First-principles data

Q: What does DFT-r2SCAN give for AcRhSnO6 (P-31c)?
A: The field gradient Vzz (Rh) is -16.5 ×10²¹ V/m², the field gradient's asymmetry (Rh) is 0.00, the field gradient Vzz (Ac) is -14.3 ×10²¹ V/m², the field gradient's asymmetry (Ac) is 0.00, the field gradient Vzz (Sn) is 4.26 ×10²¹ V/m² and the field gradient's asymmetry (Sn) is 0.00.

Q: What does DFT-r2SCAN give for Ba14PdSr (Amm2)?
A: The field gradient Vzz (Sr) is 1.31 ×10²¹ V/m², the field gradient's asymmetry (Sr) is 0.24, the quadrupole coupling size (Sr) is 9.65 MHz, the highest NQR line (Sr) is 1.60 MHz, the field gradient Vzz (Pd) is 2.82 ×10²¹ V/m² and the field gradient's asymmetry (Pd) is 0.88.

Q: What does DFT-r2SCAN give for IrRhScSn (I-4m2)?
A: The field gradient Vzz (Sc) is -0.87 ×10²¹ V/m², the field gradient's asymmetry (Sc) is 0.00, the quadrupole coupling size (Sc) is 4.63 MHz, the highest NQR line (Sc) is 0.993 MHz and the field gradient's asymmetry (Rh) is 0.00.

Task: estimate the DFT-r2SCAN result for Mo2V5 (C2/m).
Answer: field gradient Vzz (Mo) -3.48 ×10²¹ V/m², field gradient's asymmetry (Mo) 0.30, quadrupole coupling size (Mo) 1.85 MHz and highest NQR line (Mo) 0.546 MHz